Simulation summary

Sb1 Te4 Y5 [I4/m, #87]
functional: GGA-PBEsol
cell volume V (20 atoms): 564.4 Å³
volume per atom: 28.22 Å³

Mo1 O6 W1 [P4mm, #99]
functional: r²SCAN
cell volume V: 112.6 Å³
number of formula units Z: 1
volume per atom: 14.07 Å³

Ga1 Li1 Se4 Sn1 [I-4, #82]
functional: GGA-PBEsol
cell volume V (Z = 2): 359.9 Å³

Cr1 Nd1 S3 [Pnma, #62]
functional: GGA-PBE
cell volume V: 380.8 Å³
number of atoms in the cell: 20

Co1 Cu2 [P-3m1, #164]
functional: EAM (force field)
cell volume V (3 atoms): 34.78 Å³

CsRbIn2Br6 [Cm]
functional: GGA-PBEsol
cell volume V: 836.8 Å³
number of formula units Z: 2

Hf1 O4 Si1 [P4/nbm, #125]
functional: SevenNet-l3i5 (machine-learned potential)
cell volume V (Z = 2): 117.8 Å³

In1 Te2 Zr1 [R3m, #160]
functional: r²SCAN+rVV10
cell volume V (hexagonal axes): 349.8 Å³
number of atoms in the cell: 12

MgZrCo4 [F-43m]
functional: GGA-PBEsol
cell volume V: 307.4 Å³
number of formula units Z: 4

stannite Cu2ZnSiS4 [I-42m, #121]
functional: r²SCAN
cell volume V (16 atoms): 286.2 Å³
volume per atom: 17.89 Å³

MgCd2ZnO4 [Pm]
functional: GGA-PBEsol
cell volume V: 110.2 Å³
number of formula units Z: 1
volume per atom: 13.78 Å³

In4 S3 Se1 [R3m, #160]
functional: PBE+D3(BJ)
cell volume V (hexagonal axes): 647.8 Å³
number of formula units Z: 3
volume per atom: 26.99 Å³

Ga1 I4 Na3 [I4/mmm, #139]
functional: r²SCAN
cell volume V (16 atoms): 550.0 Å³

Mo1 Pt4 [I4/m, #87]
functional: HSE
cell volume V: 150.0 Å³
number of formula units Z: 2

Mn2 Pt3 Sr1 [P6/mmm, #191]
functional: r²SCAN
cell volume V (6 atoms): 112.7 Å³

Nd2Te5 [Cmcm]
functional: r²SCAN+rVV10
cell volume V: 869.4 Å³
number of atoms in the cell: 28

Al2 Cu1 Ti1 [P4/mmm, #123]
functional: revTPSS
cell volume V (4 atoms): 57.21 Å³

O8 Si1 Sn1 Zn4 [I-4, #82]
functional: PET-OMat-S (machine-learned potential)
cell volume V: 361.4 Å³
number of formula units Z: 2

half-Heusler HfCoSb [F-43m, #216]
functional: vdW-DF-cx
cell volume V (Z = 4): 215.9 Å³
volume per atom: 17.99 Å³

Ga2BAlN3P [Pm]
functional: SevenNet-l3i5 (machine-learned potential)
cell volume V (Z = 1): 92.63 Å³
volume per atom: 11.58 Å³

Ce2 Ir9 La1 [R3m, #160]
functional: r²SCAN
cell volume V (hexagonal axes, 36 atoms): 651.5 Å³

As2 Cd2 O7 [C2/c, #15]
functional: GGA-PBEsol
cell volume V: 603.0 Å³
number of formula units Z: 4

C13H21NO2S2 [P21, #4]
functional: r²SCAN+rVV10
cell volume V (78 atoms): 692.6 Å³

vacancy-ordered double perovskite Cs2TeBr6
functional: r²SCAN
cell volume V (36 atoms): 1353 Å³

C4H2N2O4 [P21/c]
functional: r²SCAN+D3(BJ)
cell volume V (24 atoms): 229.9 Å³

tetragonal KHF2
functional: PET-MAD-S 1.6 (machine-learned potential)
cell volume V: 212.3 Å³
number of formula units Z: 4

Mn2 O5 Y2 [Pnma, #62]
functional: HSE
cell volume V (Z = 4): 499.7 Å³
volume per atom: 13.88 Å³

Ni1 Sb1 Sc2 [Amm2, #38]
functional: HSE
cell volume V (8 atoms): 160.3 Å³

Cr3Rh [Pm-3n]
functional: r²SCAN
cell volume V: 107.0 Å³
number of formula units Z: 2

Ga3 Ta3 V2 [P63/mcm, #193]
functional: r²SCAN
cell volume V: 248.6 Å³
number of formula units Z: 2
volume per atom: 15.54 Å³

La1 N1 Ru2 Si2 [I4/mmm, #139]
functional: r²SCAN
cell volume V: 192.2 Å³
number of atoms in the cell: 12

NaBi2InSe4 [R-3m]
functional: r²SCAN+rVV10
cell volume V (hexagonal axes, 24 atoms): 657.4 Å³
volume per atom: 27.39 Å³